Simulation summary

When trigonal silver titanium nitride (Ag2TiN2) (P-3m1) is calculated with r²SCAN+SOC, the volume of the conventional unit cell is 62.29 Å³, the number of atoms in the cell is 5 and the volume per atom is 12.46 Å³.
We ran r2SCAN on tetragonal NdMnPO (P4/nmm) and found that its volume of the conventional unit cell (Z = 2) is 140.0 Å³.
We ran PBE on KCd2InTe4 (I-42m) and found that its volume of the conventional unit cell (16 atoms) is 647.0 Å³ and its volume per atom is 40.44 Å³.
When ScInGa2O6 (P-3m1) is calculated with PBE, the volume of the conventional unit cell (Z = 1) is 117.7 Å³ and the volume per atom is 11.77 Å³.
We ran HSE06+D3 on MgCd2ZnTe4 (I-4) and found that its volume of the conventional unit cell is 504.5 Å³ and its number of atoms in the cell is 16.
We ran r2SCAN on ZnCdHg2S4 (I-4) and found that its volume of the conventional unit cell (16 atoms) is 384.9 Å³.
We ran r2SCAN on Y3Al2N5 (Immm) and found that its volume of the conventional unit cell (20 atoms) is 248.9 Å³ and its volume per atom is 12.44 Å³.
When orthorhombic vanadium oxide (V2O3) (Immm) is calculated with HSE06, the volume of the conventional unit cell is 96.63 Å³, the number of formula units Z is 2 and the volume per atom is 9.663 Å³.
When monoclinic indium gallium aluminum nitride (In2Ga3AlN6) (Pm) is calculated with GFN1-xTB (tight binding), the volume of the conventional unit cell (Z = 1) is 170.6 Å³.
We ran PBEsol on tetragonal intermetallic BaPtPb3 (I4mm) and found that its volume of the conventional unit cell is 292.1 Å³ and its number of atoms in the cell is 10.
When orthorhombic lithium bismuth oxide (LiBiO2) (Ibam) is calculated with r²SCAN+D4, the volume of the conventional unit cell (Z = 8) is 450.9 Å³.
When orthorhombic intermetallic TaNbMo2 (Imm2) is calculated with PBEsol, the volume of the conventional unit cell is 130.8 Å³ and the number of formula units Z is 2.
When vulcanite CuTe is calculated with LAK, the volume of the conventional unit cell is 102.1 Å³, the number of formula units Z is 2 and the volume per atom is 25.52 Å³.
When triclinic ZnHg7Se2Te4S2 (P1) is calculated with SevenNet-l3i5+D3(BJ) (machine-learned potential), the volume of the conventional unit cell (16 atoms) is 468.8 Å³.
When orthorhombic tungsten iridium oxide (WIrO4) (Cmmm) is calculated with PET-OMat-S (machine-learned potential) (remark: doubtful: it relaxed to a cell whose proportions differ from the given one's by over 8%), the volume of the conventional unit cell (12 atoms) is 138.4 Å³.
We ran PBE on Li3TlTeSe2 (P4/mmm) and found that its volume of the conventional unit cell (Z = 1) is 189.3 Å³ and its volume per atom is 27.05 Å³.
We ran HSE06 on tetragonal SiS2 (I-42d) and found that its volume of the conventional unit cell (12 atoms) is 271.2 Å³.
We ran r²SCANh on cubic Laves phase YFe2 and found that its volume of the conventional unit cell (Z = 8) is 418.3 Å³.
When rhombohedral Sc6HfB8N2Cl (R3m) is calculated with r2SCAN, the volume of the conventional unit cell (hexagonal axes) is 601.0 Å³ and the number of atoms in the cell is 54.
When trigonal intermetallic LaScPt2Ga2 (P-3m1) is calculated with PBEsol, the volume of the conventional unit cell (6 atoms) is 116.3 Å³ and the volume per atom is 19.38 Å³.
When tetragonal intermetallic Ca2AgAl7 (P4mm) is calculated with HSE06, the volume of the conventional unit cell (Z = 1) is 207.5 Å³.
When cubic intermetallic Gd3Au3Bi4 (I-43d) is calculated with r²SCAN+rVV10, the volume of the conventional unit cell is 1030 Å³ and the number of formula units Z is 4.
We ran r²SCAN+rVV10 on epsilon-FeO(OH) (Pmn2_1) and found that its volume of the conventional unit cell is 65.20 Å³ and its number of formula units Z is 2.
We ran PBE on orthorhombic intermetallic K2AgBi (Cmcm) and found that its volume of the conventional unit cell (16 atoms) is 591.1 Å³ and its volume per atom is 36.94 Å³.
When Sc4As2PSe (P4/mmm) is calculated with MS1, the volume of the conventional unit cell is 162.4 Å³, the number of formula units Z is 1 and the volume per atom is 20.30 Å³.
When lacunar spinel GaTa4Se8 is calculated with PET-OMat-S (machine-learned potential), the volume of the conventional unit cell (Z = 4) is 1161 Å³.
When cubic CsHgCl3 is calculated with PW91, the volume of the conventional unit cell is 156.0 Å³ and the number of atoms in the cell is 5.
When tetragonal magnesium nickel phosphide (MgNiP) (P4/nmm) is calculated with optB86b-vdW, the volume of the conventional unit cell (Z = 2) is 84.59 Å³.
When cubic BaF2 (Fm-3m) is calculated with PET-MAD-S 1.6 (machine-learned potential), the volume of the conventional unit cell is 237.3 Å³ and the number of atoms in the cell is 12.
We ran PBE on KZnF3 fluoroperovskite and found that its volume of the conventional unit cell (Z = 1) is 70.56 Å³ and its volume per atom is 14.11 Å³.
When Ba3SrZn2Bi2Sb2 (Pm) is calculated with r2SCAN, the volume of the conventional unit cell is 363.7 Å³ and the number of formula units Z is 1.
When RbNdTe2 (R-3m) is calculated with PBEsol, the volume of the conventional unit cell (hexagonal axes) is 455.9 Å³, the number of atoms in the cell is 12 and the volume per atom is 37.99 Å³.